With r²SCAN, we obtain for Nb4GaGe (P4/mcc) an average interband dielectric loss factor ε″ over the 800–2500 nm band of 38.
With r²SCAN, we obtain for Mg5Pb3Rb2 (I4/mmm) an average interband dielectric loss factor ε″ over the 800–2500 nm band of 10.
With r2SCAN+rVV10, we obtain for AgRb2Se4V (Ibam) an E_form of -0.97 eV per atom.
With r²SCAN, we obtain for Mn2FeZnN (P4/mmm) a compression modulus of 145 GPa.